Calculated properties

Y8CuSc7O32 (Cm, No. 8) by r2SCAN meta-GGA -> net magnetic moment μ 0.00 μB per atom
SnVS2Se2 (P-6m2) by HSE06 hybrid DFT -> net magnetic moment μ 0.21 μB per atom
K3Mn2Cl7 (I4/mmm) by r2SCAN+U+rVV10 -> net magnetic moment μ 0.00 μB per atom
Ru2Fe4TaTi2Ge3 (I4/mmm, No. 139) by r2SCAN meta-GGA -> net magnetic moment μ 0.00 μB per atom
beta-AgVO3 (Cm) by HSE06 hybrid DFT -> net magnetic moment μ 0.00 μB per atom
HfP2Se7 (C2, No. 5) by r2SCAN+rVV10 -> net magnetic moment μ 0.00 μB per atom
Zn2Pd6La3 (Im-3m, No. 229) by r2SCAN meta-GGA -> net magnetic moment μ 0.06 μB per atom
GaPdAg3O4 (P-1, No. 2) by r2SCAN meta-GGA -> net magnetic moment μ 0.00 μB per atom
RuZnF7 (P-3, No. 147) by r2SCAN+rVV10 -> net magnetic moment μ 0.00 μB per atom
Sc2Co2Zn (C2/c) by r2SCAN meta-GGA -> net magnetic moment μ 0.00 μB per atom
RuCa3O6 (R-3, No. 148) by r2SCAN meta-GGA -> net magnetic moment μ 0.20 μB per atom
Ti3MnPt12 (P4/mmm) by r2SCAN meta-GGA -> net magnetic moment μ 0.00 μB per atom
Zn2HgO3 (C2/c, No. 15) by r2SCAN meta-GGA -> net magnetic moment μ 0.00 μB per atom
MnV3P4O16 (Pm, No. 6) by r2SCAN+U -> net magnetic moment μ 0.42 μB per atom
FeRuO4 (P21/c) by r2SCAN+U -> net magnetic moment μ 0.00 μB per atom
Ca2O2F2 (P6_3/mmc, No. 194) by r2SCAN+rVV10 -> net magnetic moment μ 0.00 μB per atom
CuAg2F4 (Cmce, No. 64), +1% biaxial strain in the (001) plane, other dimensions held by HSE06 hybrid DFT -> net magnetic moment μ 0.14 μB per atom
Al6LiSi (R-3m, No. 166) by r2SCAN+rVV10 -> net magnetic moment μ 0.00 μB per atom
TaMnCu6 (P4/mmm) by rVV10 -> net magnetic moment μ 0.47 μB per atom
Y2Rh2O7 (Fd-3m) by r2SCAN meta-GGA -> net magnetic moment μ 0.18 μB per atom
Ni2FeW (I-4m2, No. 119) by r2SCAN meta-GGA -> net magnetic moment μ 0.28 μB per atom
Mn2Nb (P6_3/mmc, No. 194) by vdW-DF3-opt2 (remark: in its own antiferromagnetic order) -> net magnetic moment μ 0.00 μB per atom
Pt2Pd3Rh2 (C2/m, No. 12) by r2SCAN meta-GGA -> net magnetic moment μ 0.66 μB per atom
Sn2Ni21P6 (Fm-3m, No. 225) by r2SCAN meta-GGA -> net magnetic moment μ 0.00 μB per atom
CsCl-type RhGd by r2SCAN+D3 -> net magnetic moment μ 3.48 μB per atom; vs experiment: RhGd (phase not stated): saturation moment per atom 3.3 μB (4.2 K)
Ce5Sb3 (P6_3/mcm, No. 193) by r2SCAN+rVV10 -> net magnetic moment μ 0.52 μB per atom
NbAlInSe5 (P-1, No. 2) by r2SCAN+rVV10 -> net magnetic moment μ 0.00 μB per atom
(311) Co3Rh surface (Pm-3m, No. 221), 6.5 Å film by r2SCAN meta-GGA -> net magnetic moment μ 1.75 μB per atom
InMn3C (Pm-3m, No. 221) by r2SCAN meta-GGA -> net magnetic moment μ 0.00 μB per atom
AlGaIrCo (F-43m, No. 216) by r2SCAN meta-GGA -> net magnetic moment μ 0.00 μB per atom
Sr2Rh4Sb3As (P-4m2) by r2SCAN meta-GGA -> net magnetic moment μ 0.00 μB per atom
SnInNi (F-43m, No. 216) by r2SCAN meta-GGA -> net magnetic moment μ 0.00 μB per atom